First-principles data

We ran r²SCAN+rVV10 on orthorhombic HoLiPbSe$_3$ in Pnma, no. 62 and found that its K$_0$ is 48 GPa.